- Sr3Ga2P4 (space group C2/c), at 300 K: r2SCAN lattice thermal conductivity along the a axis within a single 100 nm grain 1.5 W/m·K, b-axis lattice thermal conductivity of a single 100 nm grain 1.6 W/m·K, κL along c in a single 100 nm grain 1.5 W/m·K
- ScCo3C (space group Pm-3m): r2SCAN total magnetic moment per atom 0.64 Bohr magnetons per atom
- beta-Ga2O3 (space group C2/m), Mg on Ga's site next to interstitial H: HSE06 (remark: shallow levels aren't counted) maximum stable charge 1 e, minimum stable charge 0 e
- Pb2V5O12 (space group P2/c): r2SCAN+U 11 component of the elastic stiffness tensor in Voigt notation 197 GPa, 12 component of the elastic stiffness tensor in Voigt notation 42.2 GPa, 13 component of the elastic stiffness tensor in Voigt notation 61.0 GPa, 22 component of the elastic stiffness tensor in Voigt notation 42.0 GPa, 23 component of the elastic stiffness tensor in Voigt notation 38.0 GPa, 33 component of the elastic stiffness tensor in Voigt notation 195 GPa
- CsW(PO4)2 (space group C2/m): r2SCAN+U shifted to the HSE06 gap calculated optical absorption onset relative to Eg 0.12 eV, direct absorption edge (α = 10 μm⁻¹) 3.45 eV, linear absorption coefficient (direct transitions, 589 nm) 1.1 per μm, ideal solar cell efficiency for a 0.5 μm thick absorber with direct absorption only 11.3 %
- NbTeS4 (space group P-1): vdW-DF3-opt2 total magnetic moment per atom 0.00 Bohr magnetons per atom
- Cu2InAlSe4 (space group I-42m): r2SCAN G 27.0 GPa, Young's modulus 71.4 GPa, Poisson ratio 0.32, density 5.28 g/cc, B 66.9 GPa, Ranganathan–Ostoja-Starzewski anisotropy index 0.88
- RbCr(CO3)2 (space group R-3): r2SCAN+U me* (∥ ab) 2.7 m0
- α-SnS (space group Pnma), neutral Sn vacancy, Sn-rich: r2SCAN+rVV10 formation energy before relaxation 2.33 eV, net moment change 0.0 μB
- CdZn2HgSeTe3 (space group Cm): HSE06 shortest Te nearest-neighbour distance 2.665 Å, longest Te bond length in the first coordination shell 2.821 Å
- SmYO2Br2 (space group Imma), +0.5% biaxial strain in the (001) plane: rVV10 total magnetic moment per atom 0.83 Bohr magnetons per atom
- HoPtGe2 (space group Immm): r2SCAN interband contribution to ε2 at 0.5 eV 32, interband contribution to ε2 at 0.75 eV 27, interband contribution to ε2 at 1 eV 21, interband contribution to ε2 at 1.25 eV 16, interband contribution to ε2 at 1.5 eV 18, interband contribution to ε2 at 2 eV 20
- Fe3MnNi8 (space group C2/m): PBEsol total magnetic moment per atom 1.34 Bohr magnetons per atom
- Hf2PdPt9 (space group P4/mmm): r2SCAN DOS at the Fermi level (SOC included) 0.73 per eV per atom
- Sr2CoHfO6 (space group Fm-3m): r2SCAN+U ΔE_hull 41 meV/atom, density 7.01 g/cc, formation energy with SOC -2.803 eV atom⁻¹
- KPbCeBr6 (space group P-31c): r2SCAN+U Ce 4f electron count per atom (filled states) 1.2, normalized first moment of the occupied Ce 4f projected density of states about the VBM -0.16 eV, Br 4p electron count per atom (filled states) 5.4, normalized first moment of the occupied Br 4p projected density of states about the VBM -2.26 eV
- Fm-3m Tl2PtCl6(111) on top of Fm-3m HgF2(111): r2SCAN+rVV10 with HSE06 band edges Ev(film) - Ev(substrate) 0.64 eV, Ec(film) - Ec(substrate) 0.72 eV
- W3MoTe2Se6 (space group P-6m2): r2SCAN+rVV10 G 35.9 GPa, Young's modulus 86.5 GPa, Poisson ratio 0.21, density 8.73 g/cc, B 37.9 GPa, Ranganathan–Ostoja-Starzewski anisotropy index 3.8
- MgIn2TiO6 (space group R3), at 600 K: r2SCAN lattice thermal conductivity along the a axis within a single 100 nm grain 3.0 W/m·K, b-axis lattice thermal conductivity of a single 100 nm grain 3.0 W/m·K, κL along c in a single 100 nm grain 2.8 W/m·K
- Sc3Ru2Si4 (space group C2/m): r2SCAN ρλ along the worst axis 35.0 ×10⁻¹⁶ Ω m²
- LaScGe2O7 (space group C2): r2SCAN ΔE_hull 10 meV/atom, cohesive energy (E_coh) 6.02 eV atom⁻¹, density 4.85 g/cc
- diamond-cubic Ge (space group Fd-3m), substitutional B impurity: HSE06 spin magnetic moment in the -1 charge state 0 μB
- Cs2SnAsH (space group P2_1/m): r2SCAN+rVV10 me* along b 0.13 m0, effective mass mn* for electrons 11° away from the c axis 0.58 m0, electron eff. mass (11° off the (100) normal) 0.92 m0
- YSc4Ag5 (space group P4/mmm): r2SCAN (remark: metallic, and in good metals electrons carry most of the heat) B/G ratio 2.53, longitudinal sound velocity 4.47 km s⁻¹, transverse speed of sound 2.28 km s⁻¹, vm 2.55 km s⁻¹, Debye temperature 277 K, κ_min 0.67 W/m·K